Calculated properties

According to DFT (r2SCAN), CrVP4 (Cm) (remark: metallic, and in good metals electrons carry most of the heat) has a bulk over shear modulus of 1.20, a longitudinal sound speed of 8.42 km/s, a transverse sound speed of 5.29 km/s, a mean sound speed of 5.82 km/s, a Debye temperature of 735 K and a minimum lattice thermal conductivity of 1.9 W/(m K).
According to DFT (r2SCAN), Bi3ZnZr5 (P63/mcm) has an electrons per atom (filled shells, Zr 4d) of 3.4, a band centre from the Fermi level (filled shells, Zr 4d) of -1.94 eV, an electrons per atom (filled shells, Zn 3d) of 9.9, a band centre from the Fermi level (filled shells, Zn 3d) of -7.40 eV, an electrons per atom (filled shells, Bi 6s) of 1.6 and a band centre from the Fermi level (filled shells, Bi 6s) of -11.89 eV.
At the DFT (r2SCAN) level, SnCr4Se8 (F-43m) shows a bulk modulus of 51 GPa.
According to SevenNet-l3i5 (machine-learned potential), SrAlGaGe2O8 (P3) has an energy of formation of -2.23 eV/atom.